| crystal | space group | case | method | remark | result |
|---|---|---|---|---|---|
| AgCuAl2S4 | I-4 | temperature: 600, bands: hse06, carriers: holes, doping: 19 | AMSET without the carriers' screening of phonons (r2SCAN's bands fitted to HSE06's, with spin-orbit coupling) | - | mobility of holes at 600 K by AMSET 2 cm²/(V s); mobility of holes at 600 K by AMSET along the second-best axis 2 cm²/(V s); share of polar phonons in the pure crystal's scattering of holes at 600 K 96 %; rate at which polar phonons scatter holes in the pure crystal at 600 K 254.3 per ps; mobility with 10¹⁹ holes per cm³ at 600 K by AMSET 2 cm²/(V s); conductivity with 10¹⁹ holes per cm³ at 600 K by AMSET 3 S/cm |
| Nb3GaN | No. 63 | - | r²SCAN | metallic, and in good metals electrons carry most of the heat | bulk over shear modulus 2.17; longitudinal sound speed 6.54 km/s; transverse sound speed 3.49 km/s; mean sound speed 3.90 km/s; Debye temperature 476 K; minimum lattice thermal conductivity 1.3 W/(m K) |